{"compound": "Sc3Mn2Co7", "space_group": "R-3m", "method": "r²SCAN", "Sc 3d contribution to N(EF) in states per eV per Sc atom": 0.47, "Mn 3d contribution to N(EF) in states per eV per Mn atom": 0.37, "Co 3d contribution to N(EF) in states per eV per Co atom": 0.84}
{"compound": "MgPd₂Sb", "space_group": "P4/mmm, #123", "method": "r²SCAN", "wavelength of the dip in reflectivity [nm]": 490, "R_min at the reflectivity dip [%]": 42}
{"compound": "RbHgF", "space_group": "P4/nmm, #129", "method": "r2SCAN+SOC", "valence-band spin splitting [meV]": 0.00, "linear spin-splitting coefficient for holes [eV Å]": 0.00, "conduction-electron spin splitting [meV]": 0.00, "k-linear conduction-band spin-splitting coefficient [eV Å]": 0.00}
{"compound": "Rb₄CeDy₃S₈", "space_group": "R3̄m, #166", "method": "r2SCAN+rVV10 shifted to the HSE06 gap", "n⊥c (λ = 589 nm)": 2.08, "c-axis refractive index at 589 nm": 1.99}
{"compound": "CaPd₅Au₇", "space_group": "Imm2, #44", "method": "r²SCAN", "electric field gradient Vzz at Ca [×10²¹ V/m²]": 0.76, "Ca-site field-gradient asymmetry parameter": 0.28, "Ca NQCC (absolute value) [MHz]": 0.750, "Ca NQR frequency ν_NQR (highest line) [MHz]": 0.159}
{"compound": "BaBiAsO₆", "space_group": "P312, #149", "method": "r²SCAN", "V/N [A^3/atom]": 15.5}
{"compound": "SrBi₂ZrO₆", "space_group": "R3, #146", "method": "r²SCAN", "distance between the nearest zirconium and oxygen atoms [Å]": 2.05, "distance between the nearest bismuth and oxygen atoms [Å]": 2.21, "distance between the nearest strontium and oxygen atoms [Å]": 2.42}
{"compound": "AlZr₃Si₂Te₃", "space_group": "Pmmn, #59", "method": "r2SCAN+rVV10", "bulk modulus B [GPa]": 74}
{"compound": "Cu₂CdSiSe₄", "space_group": "I4̄2m, #121", "method": "r²SCAN", "remark": "signs depend on the cell's orientation", "clamped-ion electro-optic coefficient r41 [pm/V]": 2.16, "clamped-ion electro-optic coefficient r63 [pm/V]": 2.21}
{"compound": "α-cadmium(II) chromate", "system": "300 K", "method": "r²SCAN", "κL [W m⁻¹ K⁻¹]": 3.8, "isotope-pure lattice thermal conductivity (LTC) [W m⁻¹ K⁻¹]": 3.8, "κ_lat (grain size 100 nm) [W m⁻¹ K⁻¹]": 2.6, "phonon thermal diffusivity [mm²/s]": 1.8, "CV [MJ/(m³ K)]": 2.14, "heat-capacity-weighted anharmonic phonon linewidth as a percentage of frequency": 3.3}
{"compound": "Pd₄Pt₂Au", "space_group": "C2/m, #12", "method": "r²SCAN", "⟨V_Bader⟩(Pd) [Å³]": 14.5, "⟨V_Bader⟩(Pt) [Å³]": 16.4, "⟨V_Bader⟩(Au) [Å³]": 16.8}
{"compound": "anosovite-type tritantalum pentanitride", "method": "r2SCAN shifted to the HSE06 gap", "calculated energy difference ΔE (absorption onset minus band gap) [eV]": 0.22, "energy at which direct absorption first reaches 10 per micrometre [eV]": 3.08, "optical absorption coefficient for vertical transitions at a wavelength of 589 nm [per μm]": 0.00, "ideal PCE at 0.5 μm absorber thickness (direct transitions only) [%]": 11.5}
{"compound": "C₁₆H₁₁OCl", "space_group": "P1, #1", "method": "r2SCAN+rVV10 shifted to the HSE06 gap", "calculated energy difference ΔE (absorption onset minus band gap) [eV]": 0.00, "energy at which direct absorption first reaches 10 per micrometre [eV]": 3.06, "optical absorption coefficient for vertical transitions at a wavelength of 589 nm [per μm]": 0.00, "ideal PCE at 0.5 μm absorber thickness (direct transitions only) [%]": 4.3}
{"compound": "C9H11ClFNPd", "space_group": "P-1", "method": "r2SCAN+SOC", "valence-band spin splitting [meV]": 0.00, "linear spin-splitting coefficient for holes [eV Å]": 0.00, "conduction-electron spin splitting [meV]": 0.00, "k-linear conduction-band spin-splitting coefficient [eV Å]": 0.00}
{"compound": "AgRhS2", "space_group": "R3m", "method": "r²SCAN", "calculated Eg of the non-polar reference phase [eV]": 0.91}
{"compound": "Cr(Se2O5)(SeO4)", "space_group": "Cc", "method": "r²SCAN", "NV (300 K) [per cm³]": 3.1e+20, "spacing between the uppermost valence band and the next one of like spin [eV]": 0.02, "absolute VBM↑–VBM↓ separation [eV]": 0.47}
{"compound": "Li₄RuH₆", "space_group": "R3̄c, #167", "method": "r²SCAN", "electronic contribution to the dielectric constant": 4.14, "vibrational part of the static dielectric constant": 9.37, "index of refraction (n)": 2.03, "Δn": 0.034, "R (below Eg)": 0.116, "electronic polarizability αe [Å³ per formula unit]": 11.5}
{"compound": "GeSiS₄", "space_group": "I4̄, #82", "method": "GW (G₀W₀@r2SCAN)", "calculated minimum direct energy gap [eV]": 4.40, "Z(VBM)": 0.76, "QP renormalization factor Z_CBM": 0.79, "calculated band-gap energy (incl. SOC) [eV]": 4.17, "calculated smallest direct gap including spin–orbit coupling (SOC) [eV]": 4.39}
{"compound": "Hf₃ZrRh₂", "space_group": "P4mm, #99", "method": "r²SCAN", "plasma frequency [eV]": 4.01, "root-mean-square Fermi velocity [×10⁵ m/s]": 4.10, "ρ·λ [×10⁻¹⁶ Ω m²]": 13.5, "smallest principal plasma frequency [eV]": 3.50, "Drude plasma energy (maximum over directions) [eV]": 4.24, "product of bulk resistivity and mean free path (ρ0λ) along the optimal axis [×10⁻¹⁶ Ω m²]": 12.1}
{"compound": "zinc aluminum sulfide (ZnAl₂S₄)", "space_group": "I4̄, #82", "system": "600 K", "method": "r²SCAN", "median heat-carrier MFP [nm]": 78, "median speed of heat-carrying phonons [km s⁻¹]": 3.3, "median τph (heat carriers) [ps]": 20}
{"compound": "tetrabromomethane (CBr₄)", "space_group": "I4̄2m, #121", "system": "at 3 GPa", "method": "HSE06+BSE", "binding energy E_bind of the lowest momentum-direct exciton [eV]": 1.186, "n at 589 nm including e–h interaction": 2.156, "expt.": "CBr4 (monoclinic, C2/c) at ambient pressure: refractive index 1.726 (at 589 nm, greatest principal value)"}
{"compound": "Sm3WO6Cl3", "space_group": "P63/m", "method": "r2SCAN+rVV10", "shear modulus [GPa]": 64, "Young's modulus of elasticity [GPa]": 161}
{"compound": "TiPdAgAl", "space_group": "F4̄3m, #216", "method": "r²SCAN", "V/N [A^3/atom]": 15.6}
{"compound": "AlPoI", "space_group": "P2₁/c, #14", "method": "HSE06", "calculated band-gap energy [eV]": 2.89}
{"compound": "Hf3Se2", "space_group": "P-3m1", "method": "r²SCAN", "remark": "the magnetic order is undecided", "net magnetic moment μ [μB/atom]": 0.13}
{"compound": "BaAl₂ZrO₆", "space_group": "R32, #155", "system": "at 6 GPa", "method": "PBEsol", "mh* (harmonic average over directions) [m_0]": 1.001}
{"compound": "Sr₅SeS₄", "space_group": "C2/m, #12", "system": "600 K", "method": "r2SCAN+rVV10", "frequency at 50% cumulative lattice thermal conductivity for 100 nm grains [cm-1]": 72, "frequency at 90% cumulative lattice thermal conductivity for 100 nm grains [cm-1]": 132}
{"compound": "NiPd₂Te₂", "space_group": "Ibam, #72", "system": "Ga as a dilute alloying solute", "method": "r²SCAN", "remark": "it replaces Te", "solution energy referenced to the solute chemical potential at saturation [eV]": 0.68, "volume change [Å³ per solute atom]": -7.7}
{"compound": "SrIn₂P₂", "space_group": "P6₃/mmc, #194", "method": "r2SCAN+rVV10", "F_vib(50 K) [meV atom⁻¹]": 31, "F_vib(100 K) [meV atom⁻¹]": 27, "F_vib(200 K) [meV atom⁻¹]": 7, "F_vib(298 K) [meV atom⁻¹]": -24, "F_vib(600 K) [meV atom⁻¹]": -160, "F_vib(1000 K) [meV atom⁻¹]": -400}
{"compound": "3R-tantalum disulphide", "method": "r2SCAN+rVV10", "E above hull [meV atom⁻¹]": 0.0, "ρ_calc [g/cm^3]": 6.91, "formation energy E_f calculated with spin–orbit coupling (SOC) [eV per atom]": -1.208, "cohesive energy including spin-orbit coupling [eV per atom]": 5.88, "expt.": "TaS2 (hexagonal): density 6.86 g/cm³ (298 K), formation enthalpy -354 kJ/mol (298 K); TaS2 (phase not stated): cohesive energy 5.87 eV per atom"}
{"compound": "Rh₂SiAs", "space_group": "Pmn2₁, #31", "method": "r²SCAN", "spectral reflectance R(λ) at 450 nm [%]": 46, "spectral reflectance R(λ) at 550 nm [%]": 49, "spectral reflectance R(λ) at 633 nm [%]": 48, "spectral reflectance R(λ) at 650 nm [%]": 47}
{"compound": "1T-TiTe2", "space_group": "P-3m1", "method": "LDA", "formation energy from the elements [eV per atom]": -0.72, "expt.": "formation enthalpy -50.9 kcal/mol"}